DFT results

We ran DFT (r2SCAN) on Ti7Sn8SbF48 (space group P4/mmm, #123) and found that its volume of the conventional unit cell is 2519 Å³ and its number of formula units Z is 2. We ran r2SCAN+U on CuCrF6 (space group R-3, #148) and found that its unit-cell volume (hexagonal axes, Z = 3) is 265.4 Å³. When CuAl (space group Pm-3m, #221) is calculated with DFT (r2SCAN), the cell volume V (2 atoms) is 25.84 Å³. When Sn2HfTiO6 (space group Pmm2) is calculated with DFT-PBE, the unit cell volume is 139.9 Å³ and the number of formula units Z is 1. We ran SevenNet-l3i5 (machine-learned potential) on Y4SbO4Cl (space group C2/m, #12) and found that its unit cell volume is 382.1 Å³ and its number of formula units Z is 2. We ran DFT-PBE on alpha-AlH3 and found that its unit cell volume (hexagonal axes, Z = 6) is 205.3 Å³. We ran r2SCAN+SOC on RbK2LuBr6 (space group R3, #146) and found that its conventional cell volume (hexagonal axes, Z = 3) is 1173 Å³. We ran DFT (r2SCAN) on La2Pt3AuAs4 (space group P-4m2, #115) and found that its cell volume V (Z = 1) is 202.3 Å³ and its volume per atom is 20.23 Å³. We ran HISS on Ba2Pt (space group R-3m, #166) and found that its volume of the conventional unit cell (hexagonal axes) is 419.7 Å³, its number of formula units Z is 3 and its volume per atom is 46.64 Å³. We ran DFT-PBEsol on ordered Sn0.25Si0.75O2 (space group Cmmm, #65) and found that its volume of the unit cell is 213.2 Å³ and its number of atoms in the cell is 24. We ran DFT (r2SCAN) on MgCd3SeTe3 (space group Pmm2, #25) and found that its conventional cell volume is 264.0 Å³ and its number of atoms in the cell is 8. When V2Nb2MoWP6 (space group R3, #146) is calculated with hybrid DFT (HSE06), the volume of the conventional unit cell (hexagonal axes) is 513.8 Å³ and the number of formula units Z is 3.